Computed values

Experimentally, S4SnTl4 (monoclinic) has a band gap of 1.31 eV.
Task: estimate the DD-RSH-CAM with spin-orbit coupling result for S4SnTl4 (P-421c).
Answer: computed energy band gap 1.66 eV

Task: estimate the r²SCANh result for CsLiTe (P4/nmm).
Answer: computed energy band gap 3.18 eV

Q: What does DFT-HSE06 give for KNaO3Te (R3c)?
A: The computed energy band gap is 4.99 eV.

Q: What does DD-RSH-CAM with spin-orbit coupling give for barium hydride iodide (BaHI) (P4/nmm)?
A: The computed energy band gap is 4.39 eV.